Calculated properties

We ran r²SCAN+rVV10 on zirconium monofluoride (space group R-3m) and found that its unit cell volume (hexagonal axes) is 196.1 Å³, its number of atoms in the cell is 12 and its volume per atom is 16.34 Å³. We ran DFT (r2SCAN) on Ti5CN4 (space group C2/m) and found that its cell volume is 192.0 Å³ and its number of atoms in the cell is 20. When Zr3TaNb8 (space group R3m) is calculated with hybrid DFT (HSE06), the volume of the conventional unit cell (hexagonal axes, 36 atoms) is 702.4 Å³. We ran DFT (PBE) on InAlO3 (space group R3c) and found that its unit cell volume (hexagonal axes, 30 atoms) is 318.1 Å³. We ran DFT (r2SCAN) on Sr2Ag (space group I4/mmm) and found that its conventional cell volume is 226.1 Å³, its number of formula units Z is 2 and its volume per atom is 37.69 Å³. When SrCaRhGa (space group R3m) is calculated with r²SCAN+rVV10, the volume of the unit cell (hexagonal axes, 12 atoms) is 361.8 Å³ and the volume per atom is 30.15 Å³. When CrFeZnGa (space group P4mm) is calculated with DFT (PBE), the unit cell volume is 53.80 Å³ and the number of atoms in the cell is 4. When Y5Te7 (space group C2/m) is calculated with r²SCAN+rVV10, the cell volume V is 764.4 Å³ and the number of atoms in the cell is 24. When In2AlGaO6 (space group R3) is calculated with MACE-MPA-0 (machine-learned potential), the cell volume V (hexagonal axes) is 329.8 Å³ and the number of formula units Z is 3. We ran rVV10 on AuHS (space group Aem2) and found that its unit cell volume is 222.8 Å³ and its number of atoms in the cell is 12. When SnONH (space group R3m) is calculated with HSE06+D3, the cell volume V (hexagonal axes) is 132.1 Å³ and the number of formula units Z is 3. We ran SevenNet-0 (machine-learned potential) on BaSrTi2O6 (space group I4mm) and found that its volume of the conventional unit cell (20 atoms) is 259.6 Å³ and its volume per atom is 12.98 Å³. When TiAuB (space group Cmcm) is calculated with optB88-vdW, the unit cell volume is 153.5 Å³, the number of atoms in the cell is 12 and the volume per atom is 12.79 Å³. We ran r²SCAN+U on copper(II) chromate (space group Cmcm) and found that its cell volume (24 atoms) is 282.0 Å³. We ran PBEsol+U on AgBiCrMoO8 (space group I-4) and found that its conventional cell volume (Z = 2) is 309.8 Å³. When HgCd3GeTe6 (space group C2) is calculated with hybrid DFT (HSE06), the conventional cell volume (Z = 2) is 776.2 Å³.